{"compound": "CaBiBO4", "space_group": "C2/m", "method": "PBEsol+D3", "formation energy [eV/atom]": -2.43}
{"compound": "BaCu2Se2", "space_group": "Pnma", "method": "MACE-MPA-0 (machine-learned potential)", "formation energy [eV/atom]": -0.89}
{"compound": "LuZr3Al8", "space_group": "P3m1", "method": "GGA-PBEsol", "formation energy [eV/atom]": -0.53}
{"compound": "ZrTi4C5", "space_group": "I4/m", "method": "DFT-LDA", "remark": "doubtful: it includes the strain energy of another functional's geometry", "formation energy [eV/atom]": -0.85}